Calculated properties

crystal & symmetry & functional & result \\
\hline
erlichmanite (OsS2) & - & DFT (r2SCAN) & unit cell volume 179.3 Å³; number of formula units Z 4; volume per atom 14.94 Å³ \\
Ta4Nb2C3 & P3m1 & HISS+SOC & unit cell volume 123.1 Å³; number of formula units Z 1 \\
InS & I4/mcm & DFT-LDA & unit cell volume 371.6 Å³; number of atoms in the cell 16; volume per atom 23.22 Å³ \\
RbK3Zn2Se4 & Cm & r2SCAN+D3(BJ) & unit cell volume 587.0 Å³; number of formula units Z 2; volume per atom 29.35 Å³ \\
Zn2MoO4 & P4122 & DFT (r2SCAN) & unit cell volume (Z = 4) 303.2 Å³ \\
Zr2NbAu & P4/mmm & MACE-MPA-0 (machine-learned potential) & unit cell volume 81.15 Å³; number of atoms in the cell 4 \\
BaAg2TiSe4 & I222 & MACE-MPA-0 (machine-learned potential) & unit cell volume (Z = 2) 442.4 Å³ \\
monoclinic NaSbS2 & C2/c & DFT (r2SCAN) & unit cell volume 390.4 Å³; number of formula units Z 4 \\
LiBC & P-6m2 & DFT (r2SCAN) & unit cell volume 22.98 Å³; number of formula units Z 1 \\
HfCrAg & P4/nmm & HSE03 & unit cell volume (6 atoms) 100.7 Å³; volume per atom 16.78 Å³ \\
Ta4O5 & Cmmm & DFT (r2SCAN) & unit cell volume 219.8 Å³; number of formula units Z 2; volume per atom 12.21 Å³ \\
TaZrWMo & F-43m & DFT-LDA & unit cell volume 267.8 Å³; number of atoms in the cell 16 \\
Mn5Ru6Ge & Cmmm & DFT (r2SCAN) & unit cell volume (Z = 2) 321.4 Å³ \\
orthorhombic perovskite NdGaO3 & - & DFT (r2SCAN) & unit cell volume (20 atoms) 232.2 Å³; volume per atom 11.61 Å³ \\
ZrNbCAs & P-3m1 & DFT (PBEsol) & unit cell volume (Z = 2) 119.4 Å³; volume per atom 14.93 Å³ \\
MgPd3 & P63/mmc & DFT (r2SCAN) & unit cell volume 122.1 Å³; number of atoms in the cell 8 \\
SnP & P-3m1 & rev-vdW-DF2 & unit cell volume 101.1 Å³; number of atoms in the cell 4; volume per atom 25.27 Å³ \\
KCaSb & P63/mmc & DFT-LDA & unit cell volume 177.9 Å³; number of atoms in the cell 6 \\
Mg3ZnSe4 & P-43m & PET-OMAD-S (machine-learned potential) & unit cell volume 201.5 Å³; number of atoms in the cell 8; volume per atom 25.19 Å³ \\
BiS2 & C2/m & r2SCAN+D3(BJ) & unit cell volume 319.9 Å³; number of atoms in the cell 12; volume per atom 26.66 Å³ \\
CaTaO2N & Pmc21 & DFT (r2SCAN) & unit cell volume (Z = 4) 245.4 Å³ \\
Ca4Au3In & Im-3m & DFT (r2SCAN) & unit cell volume 393.6 Å³; number of formula units Z 2; volume per atom 24.60 Å³ \\
CdGeN2 & I-42d & r2SCAN+D3(BJ) & unit cell volume 206.6 Å³; number of formula units Z 4; volume per atom 12.92 Å³ \\
cubic perovskite AgNbO3 & - & DFT (r2SCAN) & unit cell volume 62.13 Å³; number of formula units Z 1 \\
Mg2AlTaO6 & R3 & DFT (PBE) & unit cell volume (hexagonal axes, 30 atoms) 310.2 Å³; volume per atom 10.34 Å³ \\
HfTa2O7 & Ima2 & DFT (r2SCAN) & unit cell volume 490.0 Å³; number of formula units Z 4; volume per atom 12.25 Å³ \\
NiIr2Se4 & Fd-3m & DFT (r2SCAN) & unit cell volume 1063 Å³; number of atoms in the cell 56 \\
LiLa2FeO6 & R-3 & DFT (r2SCAN) & unit cell volume (hexagonal axes) 336.3 Å³; number of atoms in the cell 30 \\
LiAl2SiB6O13(OH)3 & Cm & DFT (r2SCAN) & unit cell volume 396.7 Å³; number of formula units Z 2 \\
PtPdTe4 & P2/m & AM05 & unit cell volume 147.7 Å³; number of formula units Z 1; volume per atom 24.62 Å³ \\
BiSbSTeSe & Cm & SevenNet-0+D3(BJ) (machine-learned potential) & unit cell volume 568.2 Å³; number of atoms in the cell 20; volume per atom 28.41 Å³ \\
AlCu & P4/nmm & DFT (PBE) & unit cell volume (4 atoms) 55.12 Å³ \\